{"formula": "Cd5S2Te3", "sg": "I-4m2", "xc": "PBEsol", "computed smallest direct gap [eV]": 0.513}
{"formula": "B2Mg3MnO8", "sg": "C2/m", "xc": "r2SCAN+U", "single-crystal elastic constant C44 [GPa]": 56.4, "single-crystal elastic constant C55 [GPa]": 106, "single-crystal elastic constant C66 [GPa]": 43.9, "single-crystal elastic constant C15 [GPa]": -13.4, "single-crystal elastic constant C25 [GPa]": -6.8, "single-crystal elastic constant C35 [GPa]": 10.2}